r2SCAN, harmonic, at constant volume run on bixbyite In2O3 [Ia-3] finished: harmonic heat capacity at 298 K by r2SCAN = 99.0 J/(mol K); vs experiment: heat capacity = 22.4 cal/(mol K) (single crystal, 273 to 373 K, mean over the temperature range)
r2SCAN+rVV10, harmonic, at constant volume run on tetragonal LiCuGa₂Te₄ [I-4, no. 82] finished: harmonic heat capacity at 298 K by r2SCAN = 188.0 J/(mol K)